Calculated properties

When Sc₂CoSbI₂ (P3m1, #156) is calculated with r²SCAN+rVV10, the net magnetic moment is 0.00 μB/formula unit.
We ran r²SCAN on MoCdNaF₆ (P312, #149) and found that its net magnetic moment is 0.00 μB/formula unit.
We ran r²SCAN+U on RhNpRuO6 (P-31c) and found that its net magnetic moment is 0.00 μB/formula unit.
We ran r²SCANh on Ca₂BaN₂ (P3̄m1, #164) and found that its net magnetic moment is 0.00 μB/formula unit.